r²SCAN gives Mg6CdZnO8 (space group P4/mmm) (T/K = 600) an upper cut-off frequency enclosing 50% of the integrated spectral thermal conductivity κ(ω) for 100 nm grains of 109 1/cm and an upper cut-off frequency enclosing 90% of the integrated spectral thermal conductivity κ(ω) for 100 nm grains of 367 1/cm.
r²SCAN predicts that YCmO4 (space group R-3m) has a reflectivity (450 nm) of 12 %, a reflectivity (550 nm) of 27 %, a reflectivity (633 nm) of 28 % and a reflectivity (650 nm) of 27 %.
r²SCAN+rVV10 with HSE06 band edges gives P21/c HfO2(11-1) on P4/ncc Sr3SiO5(101) a valence band offset ΔE_v (positive if lower in Sr3SiO5) of -0.231 eV and a conduction band offset ΔE_c (positive if lower in Sr3SiO5) of -0.177 eV.
HSE gives Au2CuPbS4 (space group I-42m) a formation energy of 0.0 eV atom⁻¹.
r²SCAN+rVV10 and r²SCAN gives BaSrSiSe4 (space group P2_1/m) a Raman shift of the strongest line of 234 1/cm, an area % of the strongest Raman peak of 42, a Raman efficiency dS/dΩ of the most intense line of 750 ×10⁻⁹ per cm per sr, a total Raman scattering efficiency of 1800 ×10⁻⁹ per cm per sr and a directionally averaged high-frequency permittivity of 5.11.
r²SCAN gives Ni6GeAs (space group P4/mmm) a shear elastic modulus of 85.9 GPa, an elastic modulus of 227 GPa, a transverse contraction ratio of 0.32, a theoretical density of 9.35 g/cm3, a bulk modulus −V(∂P/∂V) of 210 GPa and a universal elastic anisotropy (A_U) of 0.12.
r²SCAN+rVV10 predicts that Ba6Se3SCl2 (space group C2/m) has a Cl quadrupolar coupling constant C_Q (absolute value) of 1.45 MHz and a highest nuclear quadrupole resonance frequency of chlorine of 0.726 MHz.
r²SCAN+rVV10 predicts that GeAs2Te4 (space group R-3m) (under uniaxial strain of -3.6% in the [1-100] direction) has a frequency of the lowest Γ-point optical mode (negative values denote imaginary frequencies) of -69.09 1/cm.
r²SCAN+rVV10 gives CsSmZnTe3 (space group Cmcm) a Cs root mean square displacement (1D RMSD) at 0 K of 0.051 Å, a Sm root mean square displacement (1D RMSD) at 0 K of 0.040 Å, a Zn root mean square displacement (1D RMSD) at 0 K of 0.052 Å and a Te root mean square displacement (1D RMSD) at 0 K of 0.041 Å.
r²SCAN+U gives Tl4Ni7(PO4)6 (space group Cm) a Bader partial charge averaged over Tl sites of 0.81 e, a Bader partial charge averaged over Ni sites of 1.41 e, a Bader partial charge averaged over P sites of 3.85 e and a Bader partial charge averaged over O sites of -1.51 e.
r²SCAN gives As2Te2O9 (space group Cc) a largest linear electro-optic coefficient of 5.33 pm/V, a maximum n³r of 39.4 pm/V and a maximum electro-optic figure of merit n³r/ε (ε along the field) of 2.51 pm/V.
r²SCAN+rVV10 gives Ag4GaTe5 (space group I4/m) a principal component of the electric field gradient at the silver site of 1.99 ×10²¹ V/m², a silver electric field gradient (EFG) asymmetry parameter of 0.10, a principal component of the electric field gradient at the gallium site of 3.73 ×10²¹ V/m², a gallium electric field gradient (EFG) asymmetry parameter of 0.00, a Ga quadrupolar coupling constant C_Q (absolute value) of 15.4 MHz and a highest nuclear quadrupole resonance frequency of gallium of 7.72 MHz.
HSE predicts that Au3AgCu2 (space group P4/mmm) has a D(E) averaged from about 0.2 eV below to about 0.2 eV above E_F of 0.216 states/eV per atom.
r²SCAN with spin–orbit coupling gives MgAs2 (space group I4_122) a Seebeck coefficient S (undoped, DOS scattering, 600 K) of -862 μV K⁻¹ and a Seebeck coefficient S (undoped, DOS scattering, 900 K) of -587 μV K⁻¹.
GGA-PBEsol gives Hg2GeSiAs4 (space group I-4) a frequency of the lowest Γ-point optical mode (negative values denote imaginary frequencies) of 24.24 1/cm.
GGA-PBEsol predicts that the (2 0 1) ScCoGe surface (space group Pnma) (spin polarization neglected) has a surface energy per unit area of 1.9 J m⁻².